Computed values

## Sn3Ti5Sc (P63/mcm)
r2SCAN meta-GGA results
energy above the convex hull: 71 meV atom⁻¹
cohesive energy: 4.52 eV per atom
D(E_F): 0.52 per eV per atom
γ_bare: 11.07 mJ/(mol K²)
ρ: 6.23 g/cm³
formation energy with SOC: -0.383 eV per atom

## Mn4La3CaO12 (Pm)
r2SCAN+U results
energy above the convex hull: 0.0 meV atom⁻¹
D(E_F): 0.09 per eV per atom
γ_bare: 4.2 mJ/(mol K²)
ρ: 6.17 g/cm³

## Au6CaSr2 (P6/mmm)
r2SCAN meta-GGA results
energy above the convex hull: 19 meV atom⁻¹
cohesive energy: 3.68 eV per atom
D(E_F): 0.31 per eV per atom
γ_bare: 6.57 mJ/(mol K²)
ρ: 10.51 g/cm³
formation energy with SOC: -0.755 eV per atom

## Ca3Ni8Sn (R3m)
r2SCAN meta-GGA results
energy above the convex hull: 93 meV atom⁻¹
cohesive energy: 4.03 eV per atom
D(E_F): 0.72 per eV per atom
γ_bare: 20.4 mJ/(mol K²)
ρ: 6.72 g/cm³
formation energy with SOC: -0.138 eV per atom

## Sn2Ir3Ti2 (R3m)
r2SCAN meta-GGA results
energy above the convex hull: 44 meV atom⁻¹
cohesive energy: 5.98 eV per atom
D(E_F): 0.73 per eV per atom
γ_bare: 11.97 mJ/(mol K²)
ρ: 12.44 g/cm³
formation energy with SOC: -0.640 eV per atom

## AgRuLa2N (P4/mmm)
r2SCAN meta-GGA results
energy above the convex hull: 60 meV atom⁻¹
cohesive energy: 5.05 eV per atom
D(E_F): 0.38 per eV per atom
γ_bare: 4.50 mJ/(mol K²)
ρ: 7.72 g/cm³

## Pd6La2Sb3 (P-62m)
r2SCAN meta-GGA results
energy above the convex hull: 76 meV atom⁻¹
cohesive energy: 4.46 eV per atom
D(E_F): 0.35 per eV per atom
γ_bare: 9.1 mJ/(mol K²)
ρ: 8.88 g/cm³
formation energy with SOC: -0.808 eV per atom

## Sn4Mn6LaGe2 (P6/mmm)
r2SCAN meta-GGA results
energy above the convex hull: 53 meV atom⁻¹
cohesive energy: 3.62 eV per atom
D(E_F): 0.65 per eV per atom
γ_bare: 20.0 mJ/(mol K²)
ρ: 7.17 g/cm³
formation energy with SOC: -0.229 eV per atom

## Ti8Sn2Bi (C2/m)
r2SCAN meta-GGA results
energy above the convex hull: 64 meV atom⁻¹
cohesive energy: 4.46 eV per atom
D(E_F): 0.69 per eV per atom
γ_bare: 17.8 mJ/(mol K²)
ρ: 6.70 g/cm³
formation energy with SOC: -0.242 eV per atom

## MnIr6Zn (P4/mmm)
r2SCAN meta-GGA results
energy above the convex hull: 101 meV atom⁻¹
cohesive energy: 6.03 eV per atom
D(E_F): 1.03 per eV per atom
γ_bare: 19.36 mJ/(mol K²)
ρ: 18.91 g/cm³
formation energy with SOC: -0.101 eV per atom

## ZrMn2Na3Se6 (C2/m)
r2SCAN meta-GGA results
energy above the convex hull: 19 meV atom⁻¹
cohesive energy: 3.80 eV per atom
D(E_F): 0.25 per eV per atom
γ_bare: 7.1 mJ/(mol K²)
ρ: 4.58 g/cm³

## ZnTi4GeC2 (P-6m2)
r2SCAN meta-GGA results
energy above the convex hull: 53 meV atom⁻¹
cohesive energy: 5.67 eV per atom
D(E_F): 0.38 per eV per atom
γ_bare: 7.28 mJ/(mol K²)
ρ: 5.44 g/cm³

## Pt9Ni2Co (P4/mmm)
r2SCAN meta-GGA results
energy above the convex hull: 10 meV atom⁻¹
cohesive energy: 5.53 eV per atom
D(E_F): 1.21 per eV per atom
γ_bare: 34.2 mJ/(mol K²)
ρ: 18.62 g/cm³
formation energy with SOC: -0.091 eV per atom

## PdPt3 (Pm-3m)
r2SCAN meta-GGA results
energy above the convex hull: 0.0 meV atom⁻¹
cohesive energy: 5.31 eV per atom
D(E_F): 1.55 per eV per atom
γ_bare: 14.64 mJ/(mol K²)
ρ: 18.91 g/cm³
formation energy with SOC: -0.035 eV per atom

## AuAgY2 (Fm-3m)
r2SCAN meta-GGA results
energy above the convex hull: 13 meV atom⁻¹
cohesive energy: 4.26 eV per atom
D(E_F): 0.55 per eV per atom
γ_bare: 5.20 mJ/(mol K²)
ρ: 8.59 g/cm³
formation energy with SOC: -0.647 eV per atom

## Ba6In2OF (Fm-3m)
r2SCAN+rVV10 results
energy above the convex hull: 10 meV atom⁻¹
cohesive energy: 3.72 eV per atom
D(E_F): 0.89 per eV per atom
γ_bare: 20.9 mJ/(mol K²)
ρ: 5.44 g/cm³